Ag5Au6Sn (Immm) | r²SCAN | electrons per atom (filled shells, Sn 5p) 3.0 | band centre from the Fermi level (filled shells, Sn 5p) -4.10 eV
Ge2Ni4ScSi2Zr2 (Immm) | r²SCAN | electrons per atom (filled shells, Sc 3d) 2.0 | band centre from the Fermi level (filled shells, Sc 3d) -2.17 eV | electrons per atom (filled shells, Zr 4d) 3.1 | band centre from the Fermi level (filled shells, Zr 4d) -2.87 eV | electrons per atom (filled shells, Ni 3d) 8.9 | band centre from the Fermi level (filled shells, Ni 3d) -2.36 eV
LaPd4S2 (P4_2/mnm) | r²SCAN | electrons per atom (filled shells, La 5d) 2.0 | band centre from the Fermi level (filled shells, La 5d) -3.63 eV | electrons per atom (filled shells, La 4f) 0.2 | band centre from the Fermi level (filled shells, La 4f) -2.07 eV | electrons per atom (filled shells, Pd 4d) 9.3 | band centre from the Fermi level (filled shells, Pd 4d) -2.82 eV
RbOsOCl4 (C2/m) | r²SCAN+rVV10 | electrons per atom (filled shells, Rb 4p) 6.0 | band centre from the valence band top (filled shells, Rb 4p) -9.77 eV | electrons per atom (filled shells, Os 5d) 5.6 | band centre from the valence band top (filled shells, Os 5d) -4.18 eV | electrons per atom (filled shells, O 2p) 4.7 | band centre from the valence band top (filled shells, O 2p) -4.59 eV
FePRu (P4/nmm) | r²SCAN | electrons per atom (filled shells, Fe 3d) 6.7 | band centre from the Fermi level (filled shells, Fe 3d) -3.33 eV | electrons per atom (filled shells, Ru 4d) 7.3 | band centre from the Fermi level (filled shells, Ru 4d) -2.83 eV | electrons per atom (filled shells, P 3p) 3.6 | band centre from the Fermi level (filled shells, P 3p) -5.85 eV
Ge3Mg4SnSr2 (P-4m2) | r²SCAN | electrons per atom (filled shells, Ge 4p) 4.2 | band centre from the Fermi level (filled shells, Ge 4p) -2.03 eV
Ca4PdPt (C2/c) | r²SCAN | electrons per atom (filled shells, Pd 4d) 9.7 | band centre from the Fermi level (filled shells, Pd 4d) -3.03 eV | electrons per atom (filled shells, Pt 5d) 9.6 | band centre from the Fermi level (filled shells, Pt 5d) -2.89 eV
La4PtSn (P21/m) | r²SCAN | electrons per atom (filled shells, Sn 5s) 1.4 | band centre from the Fermi level (filled shells, Sn 5s) -7.03 eV | electrons per atom (filled shells, Sn 5p) 3.0 | band centre from the Fermi level (filled shells, Sn 5p) -1.67 eV
MgO (P42/mnm) | r²SCAN | electrons per atom (filled shells, O 2p) 5.5 | band centre from the valence band top (filled shells, O 2p) -1.13 eV
BaRh2Sn (P6_3/mmc) | r²SCAN | electrons per atom (filled shells, Ba 5p) 6.0 | band centre from the Fermi level (filled shells, Ba 5p) -13.44 eV | electrons per atom (filled shells, Rh 4d) 8.6 | band centre from the Fermi level (filled shells, Rh 4d) -1.87 eV | electrons per atom (filled shells, Sn 5s) 1.4 | band centre from the Fermi level (filled shells, Sn 5s) -7.88 eV
CuRh3Sn4Sr2 (P-4m2) | r²SCAN | electrons per atom (filled shells, Rh 4d) 8.6 | band centre from the Fermi level (filled shells, Rh 4d) -2.25 eV | electrons per atom (filled shells, Cu 3d) 9.8 | band centre from the Fermi level (filled shells, Cu 3d) -3.20 eV | electrons per atom (filled shells, Sn 5s) 1.5 | band centre from the Fermi level (filled shells, Sn 5s) -7.72 eV
B4CuLu2O10 (P2_1/c) | r²SCAN+U | electrons per atom (filled shells, Lu 5d) 1.2 | band centre from the valence band top (filled shells, Lu 5d) -3.42 eV | electrons per atom (filled shells, Lu 4f) 14 | band centre from the valence band top (filled shells, Lu 4f) -2.07 eV | electrons per atom (filled shells, Cu 3d) 9.2 | band centre from the valence band top (filled shells, Cu 3d) -3.40 eV
half-Heusler magnesium silver antimonide | r²SCAN | electrons per atom (filled shells, Ag 4d) 9.9 | band centre from the valence band top (filled shells, Ag 4d) -5.00 eV | electrons per atom (filled shells, Sb 5s) 1.8 | band centre from the valence band top (filled shells, Sb 5s) -9.99 eV | electrons per atom (filled shells, Sb 5p) 4.7 | band centre from the valence band top (filled shells, Sb 5p) -3.07 eV